Mn₃Co [Immm] by r²SCAN => ρ × λ (worst axis) 20.1 ×10⁻¹⁶ Ω m²